First-principles data

According to DD-RSH-CAM, GaAlAs₂ (space group P3m1) (+0.5% equibiaxial strain in (0001)) has a theoretical bandgap energy of 1.54 eV. According to r2SCAN shifted to the HSE06 gap, Ba₃MoO₆ (space group C2/m) has a refractive index n (λ → ∞) of 2.12, an ε_∞ of 4.50, a n at 589 nm of 2.20, a long-wavelength birefringence of 0.035, an optical anisotropy Δn (589 nm) of 0.045 and an Abbe number of 18. At the r2SCAN+rVV10 level, LiCeI₄ (space group P2/m) shows an energy of cohesion of 3.46 eV atom⁻¹ and a crystallographic density D_x of 4.68 g/cm³. At the DFT (r2SCAN) level, Ni₃CuZn₄ (space group I4/mmm) shows a real permittivity ε′ at 633 nm of -7.3 and an Im(ε) at 633 nm of 12. At the DFT (r2SCAN) level, TaW (space group Imma) shows a temperature coefficient of resistivity at 300 K of 0.36 % per K, a 77 K resistivity of 1.2 μΩ-cm, a 8 nm wire resistivity at 300 K along the best of three axes of 16 μΩ-cm, a current-weighted MFP at 300 K of 11 nm, a Drude lifetime τ_D at T = 300 K of 13 fs and a κ_el at 300 K from the Wiedemann–Franz relation of 89 W m-1 K-1. At the r2SCAN with HSE06 band edges level, a vacancy on the strontium sublattice (VSr) in Sr₃Mg₂Cu₂As₄ (space group P3̄m1) (2c site at fractional coordinates (0, 0, 0.27), growth optimized for forming this defect) shows a defect formation energy ΔH_D,q (q = 0, E_F = E_V) of 1.54 eV, a defect formation energy ΔH_D,q (q = -1, E_F = E_V) of 1.55 eV and a defect formation energy ΔH_D,q (q = -2, E_F = E_V) of 1.62 eV. According to DFT-PBEsol, LaLuO3 (space group P3m1) (-1.6% biaxial strain in the (11-20) plane) has a ΔE vs. the undeformed cell of 3.825 meV/atom and an average in-plane stress (tensile positive) of -2.560 GPa. According to r2SCAN+rVV10, C₂₄H₂₈B₂N₄Ni (space group P1̄) has a theoretical min. direct gap of 2.29 eV. At the r2SCAN+U level, Mn₃Cr₂Nb(PO₄)₆ (space group P1) shows a magnetic moment of 0.00 μB per atom. According to MACE-MPA-0 (machine-learned potential), HfCu3S4 (space group P-43m) (remark: without LO-TO splitting) has a highest Γ-point phonon frequency of 373 cm^-1. According to r2SCAN+rVV10, C₁₂H₁₄O₂ (space group P1̄) has an electron effective mass of 5.40 m0. According to DFT (r2SCAN), Sr₂AgGe₂ (space group C2/m) (remark: metallic, and in good metals electrons carry most of the heat) has a B/G ratio of 1.49, a longitudinal acoustic velocity of 3.88 km/s, a shear wave velocity of 2.31 km/s, a Debye sound velocity v_D of 2.56 km/s, a Debye temperature θ_D of 254 K and a minimum lattice thermal conductivity κ_min of 0.53 W m-1 K-1. At the r2SCAN+rVV10 level, AuSiTe (space group Pnma) shows an imaginary part of the interband dielectric function at 0.5 eV of 2.6, an imaginary part of the interband dielectric function at 0.75 eV of 4.9, an imaginary part of the interband dielectric function at 1 eV of 10, an imaginary part of the interband dielectric function at 1.25 eV of 10, an imaginary part of the interband dielectric function at 1.5 eV of 11 and an imaginary part of the interband dielectric function at 2 eV of 10. According to HSE06 with spin–orbit coupling, Ba₂MgBiSb (space group Cmc2₁) has a Seebeck coefficient α at 600 K without doping of -111 μV K⁻¹ and a Seebeck coefficient α at 900 K without doping of -101 μV K⁻¹. At the r2SCAN+rVV10 level, Fe(110) in contact with Ga₂O₃(011̄2) (corundum type) shows an interfacial separation of 1.70 Å. At the r2SCAN+rVV10 and r2SCAN level, Cs₅Nb₂S₄Cl₉ (space group Immm) shows a ν of the strongest IR band of 261 cm^-1, an I_IR of the strongest band of 249 km/mol, a total infrared intensity of 1773 km/mol and a highest polar LO phonon frequency of 592 cm^-1. According to DFT (r2SCAN), ScZr₂Bi (space group Cmcm) has an imaginary part of the interband dielectric function at 0.5 eV of 40, an imaginary part of the interband dielectric function at 0.75 eV of 38, an imaginary part of the interband dielectric function at 1 eV of 28, an imaginary part of the interband dielectric function at 1.25 eV of 23, an imaginary part of the interband dielectric function at 1.5 eV of 20 and an imaginary part of the interband dielectric function at 2 eV of 15. At the r2SCAN+rVV10 with HSE06 band edges level, fluorine on the sulfur site (FS) in RhSF (space group P3m1) shows an E_ZPL (electron capture, initial charge +1) of 1.06 eV, a Franck-Condon shift d_FC for capture of an electron by a center of charge +1 of 0.25 eV, an average vibrational quantum for electron capture by a centre of charge +1 of 41 meV, a lower-bound estimate of the Huang–Rhys parameter S for electron trapping in charge state +1 of 6.2, a classical barrier for nonradiative electron capture in the +1 charge state of 0.64 eV and a PL peak position for radiative electron capture by the +1 charge state of 0.80 eV. At the DFT (r2SCAN) level, Ba₂(HF₂)(PF₆)F₂ (space group P1̄) shows an energy above the convex hull of 20 meV/atom, an energy of cohesion of 4.61 eV atom⁻¹ and a crystallographic density D_x of 4.06 g/cm³. At the r2SCAN+rVV10 level, a-As₀.₃₈Se₀.₃₆Ge₀.₂₆ (remark: a learned potential made the glass) shows an isochoric specific heat capacity from harmonic phonons at 500 K of 0.322 kJ/(kg K) and an isochoric specific heat capacity from harmonic phonons at 600 K of 0.324 kJ/(kg K). According to r2SCAN+D3(BJ), C6ClI2N3O6 (space group C2) has a theoretical bandgap energy of 2.10 eV. At the hybrid DFT (HSE06) level, murdochite-type Ni₆MnO₈ shows a maximum absolute site-projected moment within Mn spheres of 2.68 μ_B and a maximum absolute site-projected moment within Ni spheres of 1.69 μ_B. At the DFT (r2SCAN) level, RbMnNpO₆ (space group P312) shows a magnetic moment of 0.00 μB per atom. According to DFT (r2SCAN), VRhGa₂ (space group Fm3̄m) has a vanadium site moment of 2.20 μ_B and a rhodium site moment of 0.16 μ_B.